{"compound": "AuV6", "space_group": "R-3, rhombohedral", "method": "r2SCAN", "E_above_hull [meV atom⁻¹]": 17, "cohesive energy of the solid [eV/atom]": 4.56, "N(E_F) [per eV per atom]": 0.84, "unenhanced Sommerfeld coefficient γ [mJ/(mol K²)]": 13.86, "ρ_calc [g/cm³]": 8.64, "formation energy with SOC [eV/atom]": -0.079}